With PBEsol, we obtain for tetragonal BaMgAg [P4/nmm] a unit cell volume of 180.9 Å³, a number of atoms in the cell of 6 and a volume per atom of 30.16 Å³.
Calculations on Zr2MnRh [P4/mmm] with MACE-MPA-0 (machine-learned potential) yield a unit cell volume (Z = 1) of 67.77 Å³.